Calculated properties

Q: What does r2SCAN+rVV10 give for AuRhCl4 (C2/c)?
A: The ionisation energy of the monolayer is 6.84 eV, the monolayer electron affinity is 4.78 eV, the layer height h from lowest to highest nucleus is 5.11 Å, the d$_{interlayer}$ (bulk) is 8.12 Å and the min. interlayer contact length is 3.28 Å.